## CsBrO3 (cesium bromate) in #160
r2SCAN0 results
magnetic moment per formula unit: 0.00 μB

## Ba4GaTe5 in C2/m
r2SCAN meta-GGA results
magnetic moment per formula unit: 0.00 μB

## antifluorite potassium hexachlorostannate
r2SCAN+rVV10 results
magnetic moment per formula unit: 0.00 μB

## MgBeSn2P4 in #82
r2SCAN meta-GGA results
magnetic moment per formula unit: 0.00 μB

## NiSiO3 (nickel metasilicate) in #15
r2SCAN+U results
magnetic moment per formula unit: 0.00 μB

## PtBiSb in #29
r2SCAN+rVV10 results
magnetic moment per formula unit: 0.00 μB

## NbMoTi2O8 in C222
HSE06 hybrid DFT results
remark: another spin order may be lower
magnetic moment per formula unit: 3.0 μB

## Sm2BeB2O7 in #19
HSE06 hybrid DFT results
remark: 4f moments left out
magnetic moment per formula unit: 0.00 μB